Simulation summary

When Nb2WS6 (space group C2/m) is calculated with r²SCAN+D3(BJ), the mean spacing of the layers is 6.032 Å.